Q: What does r²SCAN give for Nd2US5 [Pnma]?
A: The nearest neighbours (U–S) is 2.67 Å and the nearest neighbours (Nd–S) is 2.90 Å.